{"formula": "LiZrCoSi", "sg": "P4/nmm, #129", "xc": "PBEsol+DMFT", "Sommerfeld constant [mJ/(mol K²)]": 10.144}
{"formula": "MgNbCo2", "sg": "Fm-3m, #225", "case": "(110) surface plane, 4.2-Å-thick slab", "xc": "PBEsol+DMFT", "Sommerfeld constant [mJ/(mol K²)]": 16.248}
{"formula": "Ni4Cu3", "sg": "R3", "xc": "PBEsol+DMFT", "Sommerfeld constant [mJ/(mol K²)]": 48.699}
{"formula": "Zr4RhFe", "sg": "I422, #97", "xc": "PBEsol+DMFT", "Sommerfeld constant [mJ/(mol K²)]": 16.164}